Calculated properties

[vdW-DF] MgInBr2Cl (P4/mmm, No. 123): cell volume V = 153.6 Å³, number of atoms in the cell = 5
[DFT-r2SCAN] CuSnVS4 (Imma, No. 74): cell volume (28 atoms) = 533.7 Å³
[PET-MAD-S 1.6 (machine-learned potential)] BaScLiSSe2 (Cmcm): unit cell volume (Z = 4) = 566.6 Å³
[DFT-PBEsol] Cu5In (P-6m2, No. 187): cell volume = 80.30 Å³, number of formula units Z = 1
[DFT-PBEsol] LN (LiNbO3) (P4mm, No. 99): cell volume (Z = 1) = 61.90 Å³
[DFT-PBE] Ba2LaNbO6 (Amm2, No. 38): unit cell volume (20 atoms) = 368.6 Å³
[DFT (LDA)] MgZnBr3Cl (P-1): conventional cell volume = 285.1 Å³, number of formula units Z = 2
[AM05] K2Au (P6/mmm): volume of the unit cell (3 atoms) = 94.04 Å³, volume per atom = 31.35 Å³
[r2SCAN+rVV10] Na2LaPdBi4 (P4/nmm): unit cell volume = 437.8 Å³, number of formula units Z = 2
[DFT-HSE06] Sc2InAlN4 (P4mm, No. 99): unit cell volume (8 atoms) = 87.79 Å³
[PET-OMAD-S (machine-learned potential)] HfZrCSe (P-6m2, No. 187): unit cell volume = 125.7 Å³, number of atoms in the cell = 8
[DFT-PBEsol] ScTaBO (P-6m2): volume of the unit cell (8 atoms) = 95.44 Å³
[GFN1-xTB (tight binding)] SnPbSi6C4Ge4 (Amm2, No. 38): unit cell volume = 547.2 Å³, number of formula units Z = 2
[r2SCAN+U] Na9Fe4VMo5O28 (R3m, No. 160): unit-cell volume (hexagonal axes) = 1858 Å³, number of atoms in the cell = 141
[SevenNet-0 (machine-learned potential)] SrCdO2 (Pnma, No. 62): unit cell volume (16 atoms) = 252.2 Å³
[AM05] BaSrCu3O5 (Amm2, No. 38): conventional cell volume = 280.1 Å³, number of formula units Z = 2
[DFT-r2SCAN] NaRuO3 (R-3c, No. 167): volume of the conventional unit cell (hexagonal axes) = 322.7 Å³, number of formula units Z = 6
[PBE+D3(BJ)] In2SeS (R3m, No. 160): conventional cell volume (hexagonal axes) = 332.4 Å³, number of formula units Z = 3
[rev-vdW-DF2] Nb3CN2 (I4/mmm, No. 139): cell volume (12 atoms) = 130.4 Å³
[DFT-PBEsol] LaY3O6 (R3): cell volume V (hexagonal axes, Z = 3) = 446.6 Å³
[HSE06+D3] Al2Te5 (Cmc21, No. 36): unit cell volume = 928.4 Å³, number of atoms in the cell = 28
[DFT-PBE] ZrGa3 (I4/mmm): unit cell volume (Z = 2) = 140.9 Å³
[r2SCAN+rVV10] Pt2TeSe4 (P-3, No. 147): cell volume V (21 atoms) = 478.4 Å³
[TM] Rh4Ni2In2BC (I4/mmm, No. 139): volume of the unit cell (20 atoms) = 258.6 Å³, volume per atom = 12.93 Å³